Computed values

MnC18N5H16O4 (P-1, No. 2), +3% uniaxial strain along [001] | mBEEF (remark: doubtful) | CBM effective mass 3.05 m₀
Mg<sub>2</sub>Ir<sub>3</sub>Sn (Cmmm, No. 65) | r²SCAN | ρλ figure of merit along the worst transport axis 17.6 ×10⁻¹⁶ Ω m²
LaPt2Ga2 (P4/nmm) | r²SCAN | volume 19.5 A^3/atom
amorphous Si89Ca11 oxynitride with 59% N | r²SCAN+rVV10 (remark: a learned potential made the glass; this method failed its lab check; its conductivities tend to be low) | κ<sub>AF</sub> at room temperature 1.11 W/m·K | thermal diffusivity α at room temperature 0.554 mm²/s
tetragonal SmNi2Sb2 (P4/nmm, No. 129) | r²SCAN | volume 19.5 A^3/atom
amorphous 46.4HfO<sub>2</sub>–43.1ZrO<sub>2</sub>–10.5Al<sub>2</sub>O<sub>3</sub> (mol%) | r²SCAN with HSE06's shift (remark: a learned potential made the glass) | computed Tauc optical gap 5.287 eV | real part of the refractive index at 633 nm 2.084
BiNi2ScO6 (R3) | r²SCAN+U | dE_g/dP 2.9 meV/GPa | computed band-gap deformation potential dE_g/d ln V -0.49 eV | computed direct-gap volume deformation potential a<sub>V</sub> -0.69 eV | fractional change in magnetic moment per fractional change in volume 0.10 | hydrostatic bulk modulus 171 GPa
AlB2-type chromium diboride (P6/mmm, No. 191), substitutional phosphorus on the boron site, dopant: P, 25% | PBEsol+DMFT | largest local d moment surviving at long times in the paramagnet 1.247 Bohr magnetons | maximum instantaneous local moment of a d shell 2.327 Bohr magnetons
YTc2 (P63/mmc) | r²SCAN | ω<sub>p</sub> 3.87 eV | RMS Fermi velocity 2.91 ×10⁵ m/s | λ × ρ<sub>0</sub> 11.6 ×10⁻¹⁶ Ω m² | smallest principal plasma frequency 3.52 eV | largest principal plasma frequency 4.04 eV | best-axis ρλ 11.0 ×10⁻¹⁶ Ω m²
L12 Pt<sub>3</sub>Al, biaxial ε<sub>∥</sub> = +1.6%, (110) plane | PBEsol | volume 14.8 A^3/atom
CaLaCuGaO<sub>5</sub> (Cm, No. 8) | r²SCAN+U | magnitude of the La quadrupole coupling constant 54.5 MHz | max. NQR freq. (La) 11.5 MHz | Cu-site V<sub>zz</sub> -11.5 ×10²¹ V/m² | EFG asymmetry parameter η at the Cu site 0.13 | magnitude of the Cu quadrupole coupling constant 61.3 MHz | max. NQR freq. (Cu) 30.7 MHz
Pb5SiC4 (Cm) | PBEsol | density ρ 8.366 g/cc | nearest-neighbor distance averaged over all atoms 2.042 Å | lattice constant a 12.47 Å | lattice parameter b 3.434 Å | lattice parameter c 10.36 Å | lattice parameter β (conventional cell) 95.62 deg
diiron boride (Fe<sub>2</sub>B) (Fddd, No. 70), (001) face, Fe termination above 2 B | r²SCAN | E<sub>vac</sub> − E<sub>F</sub> 3.85 eV [experiment: Fe2B (I4/mcm): work function = 3.3 eV]
InSe<sub>2</sub> (Cmcm, No. 63) | r²SCAN | λ at the reflectance dip 570 nm | minimum reflectance of the dip 31 %
CuAlGeS<sub>4</sub> (I-4, No. 82), vacant sulfur site | DD-RSH-CAM | (2+/0) thermodynamic transition level above the valence band edge 1.01 eV | (2+/0) thermodynamic transition level below the conduction band edge 2.67 eV
Ca4MgZn2 (R-3m) | r²SCAN | R at λ = 450 nm 50 % | R at λ = 550 nm 50 % | R at λ = 633 nm 60 % | R at λ = 650 nm 63 %